First-principles data

At the PBE+D3(BJ) level, B₄N₃P (P6̄m2) shows a cell volume V of 85.54 Å³ and a number of formula units Z of 1.
At the r2SCAN level, CsRbAl₂As₂O₇ (Imm2) shows a cell volume (Z = 2) of 476.1 Å³.
At the r²SCAN+D3(BJ)-ATM level, Mg₃ZnSn₂O₈ (R3̄m) shows a unit cell volume (hexagonal axes) of 472.1 Å³ and a number of atoms in the cell of 42.
According to r²SCAN+U, α-Zn₃V₂O₈ has a unit cell volume (52 atoms) of 576.2 Å³.
At the SCAN level, CaPb₃ (Pm3̄m) shows a cell volume (4 atoms) of 116.2 Å³.
According to rev-vdW-DF2, NbSn₃S₂Se₆ (P2/m) has a volume of the conventional unit cell of 297.8 Å³ and a number of formula units Z of 1.
At the rVV10 level, Zr2PS2 (R-3m) shows a conventional cell volume (hexagonal axes, Z = 3) of 320.0 Å³.
At the PBE level, ZrMoTi2Si4 (Pmm2) shows a conventional cell volume (Z = 1) of 126.9 Å³.
According to MACE-MPA-0 (machine-learned potential), Ga₂SbBi (I4̄2d) has a unit cell volume of 499.6 Å³ and a number of atoms in the cell of 16.
At the HSE06 level, V₃W₂Al (P4/mmm) shows a volume of the unit cell (Z = 1) of 85.60 Å³.
According to r²SCAN+rVV10, BiSb₁₁ (Cm) has a unit-cell volume (Z = 2) of 746.9 Å³ and a volume per atom of 31.12 Å³.
At the PBEsol level, CdMoF₆ (R3̄) shows a unit cell volume (hexagonal axes, 24 atoms) of 369.6 Å³ and a volume per atom of 15.40 Å³.
At the PBE level, Ta2Os4IrSiB2 (P4/mbm) shows a volume of the conventional unit cell (20 atoms) of 259.2 Å³.
At the PBEsol level, body-centered cubic Nb shows a unit cell volume of 34.91 Å³ and a number of atoms in the cell of 2.
According to r²SCAN+D3(BJ), Sb2O3 (P-3m1) has a cell volume V (5 atoms) of 69.74 Å³.
According to r2SCAN, CoGe (R3̄m) has a conventional cell volume (hexagonal axes, Z = 3) of 72.89 Å³.
At the HSE06 level, CdHg₂Zn₂S₅ (R3m) shows a conventional cell volume (hexagonal axes) of 702.0 Å³ and a number of formula units Z of 3.
At the PBE level, In₄Al₄As₇Sb (Pm) shows a unit cell volume of 434.5 Å³ and a number of formula units Z of 1.
At the rev-vdW-DF2 level, InGa₅TeSeS₄ (Cm) shows a cell volume V (24 atoms) of 595.8 Å³.
At the PBE level, NaInClI (P4/mmm) shows a volume of the unit cell (4 atoms) of 144.1 Å³.
At the r2SCAN level, MoSi2-type Ti2Pd (I4/mmm) shows a volume of the conventional unit cell (Z = 2) of 95.55 Å³.
According to PBE+U, RbK₂GdS₃ (P2₁3) has a conventional cell volume (28 atoms) of 843.9 Å³.
According to PBE+D3(BJ), NaI (Cmmm) has a cell volume of 132.4 Å³, a number of atoms in the cell of 4 and a volume per atom of 33.10 Å³.
At the PBE level, PbCaO2 (Pmma) shows a conventional cell volume (Z = 2) of 134.1 Å³.
According to PBEsol, CsAuF6 (R-3) has a cell volume (hexagonal axes, 24 atoms) of 438.2 Å³.
At the r²SCAN+D4 level, HgBr₂ (Cmc2₁) shows a volume of the conventional unit cell of 393.7 Å³ and a number of formula units Z of 4.
At the r2SCAN level, Hf₂PtAu₃ (P4mm) shows a volume of the unit cell (Z = 1) of 108.0 Å³ and a volume per atom of 18.00 Å³.
At the PET-MAD-S 1.6 (machine-learned potential) level, Ba₂ZnAl (R3m) shows a unit-cell volume (hexagonal axes) of 506.2 Å³ and a number of atoms in the cell of 12.
At the r2SCAN level, MgCdZn₂S₃Se (Cm) shows a unit-cell volume of 360.0 Å³ and a number of formula units Z of 2.
According to PBE+D3(BJ), ScB₇N₈ (P6̄m2) has a unit cell volume (16 atoms) of 158.2 Å³.
According to r2SCAN, FeRu₃ (Pmmn) has a cell volume V (Z = 2) of 104.9 Å³.
At the r2SCAN level, Mn3FeGe3 (C2/m) shows a conventional cell volume of 425.9 Å³ and a number of atoms in the cell of 28.